Simulation summary

| compound | space group | case | theory | median mean free path of heat-carrying phonons [nm] | median phonon group velocity (heat-carrying modes) [km s⁻¹] | median relaxation time of heat-carrying phonons [ps] |
|---|---|---|---|---|---|---|
| Ba3ScRhO6 | R-3c | at 600 K | DFT-r2SCAN | 13 | 2.7 | 4.8 |
| Zn3Ta2O8 | C2/c | at T = 300 K | DFT-r2SCAN | 98 | 2.4 | 32 |